[PBEsol] WC-type NNb: conventional cell volume (Z = 1) = 21.31 Å³
[HSE06] Cu2MgGeSe4 (space group I-4): conventional cell volume = 366.0 Å³, number of formula units Z = 2
[r2SCANh] D023 ZrAl3 (space group I4/mmm): conventional cell volume (16 atoms) = 274.7 Å³, volume per atom = 17.17 Å³
[HISS+SOC] fluorite-type PtSn2 (space group Fm-3m): conventional cell volume = 264.4 Å³, number of formula units Z = 4
[r²SCAN] Eu2Be2GeO7 (space group P-421m): conventional cell volume (Z = 2) = 272.4 Å³, volume per atom = 11.35 Å³
[r²SCAN] ScRu2Si2 (space group I4/mmm): conventional cell volume = 156.7 Å³, number of formula units Z = 2
[r²SCAN] Ni6Rh2Zn (space group C2/m): conventional cell volume (Z = 2) = 209.3 Å³
[r2SCAN+rVV10] CeLaSSe2 (space group Cmcm): conventional cell volume (20 atoms) = 559.8 Å³